Computed values

crystal; space group; theory; result
rhombohedral NdAl3(BO3)4; -; HSE06; "unit-cell volume (hexagonal axes) 550.8 Å³; number of atoms in the cell 60"
B4SbN3; P-43m; GFN1-xTB (tight binding); conventional cell volume (8 atoms) 69.51 Å³
trigonal Ba3Ga3TaSi2O14; P321; r²SCAN; "unit cell volume 328.0 Å³; number of atoms in the cell 23; volume per atom 14.26 Å³"
Li4Zn4PN3; P-43m; PET-OMAD-S (machine-learned potential); "unit cell volume 131.1 Å³; number of atoms in the cell 12"
6H-PbI2; -; MACE-MPA-0+D3(BJ) (machine-learned potential); cell volume V (9 atoms) 382.6 Å³
monoclinic BaSr(O2)2; C2/m; r²SCAN; "volume of the conventional unit cell 186.8 Å³; number of formula units Z 2; volume per atom 15.57 Å³"
quartz (SiO2); P3_221; non-SCC DFTB (tight binding); "unit-cell volume 110.6 Å³; number of formula units Z 3"
monoclinic Ag2CdSiTe2Se2; C2; r2SCAN+rVV10; "cell volume 449.9 Å³; number of formula units Z 2"
MgZn4O5; R3m; MACE-MPA-0 (machine-learned potential); "unit cell volume (hexagonal axes, 30 atoms) 371.5 Å³; volume per atom 12.38 Å³"
PdAg; Fddd; r²SCAN; "unit cell volume 256.0 Å³; number of formula units Z 8"
hexagonal Sc6IrGe2; P-62m; r²SCAN; "conventional cell volume 184.8 Å³; number of formula units Z 1; volume per atom 20.53 Å³"
P-AuBr; -; PET-MAD-S 1.6+D3(BJ) (machine-learned potential); "unit cell volume 218.7 Å³; number of formula units Z 4"
monoclinic TiSi2O6; C2; MACE-MPA-0 (machine-learned potential); "volume of the unit cell 274.0 Å³; number of atoms in the cell 18"
triclinic Ga6N2Sb3As; P1; PET-OMAD-S (machine-learned potential); "unit cell volume (12 atoms) 246.5 Å³; volume per atom 20.54 Å³"
orthorhombic GdYC4; Cmmm; MACE-MPA-0 (machine-learned potential); "volume of the unit cell 171.0 Å³; number of atoms in the cell 12"
orthorhombic Ag2InAs; Pmm2; r2SCAN+rVV10; "unit cell volume 361.4 Å³; number of atoms in the cell 16"